Task: estimate the HSE result for lithiowodginite (LiTa3O8).
Answer: calculated minimum vertical gap between the valence and conduction bands 5.11 eV, bandgap calculated with spin–orbit coupling (SOC) 4.98 eV, density ρ 8.16 g/cm³ and E_compound − E_competing phases -5 meV/atom

Q: What does HSE give for NaYNiWO6 [P21]?
A: The calculated band gap is 4.4 eV.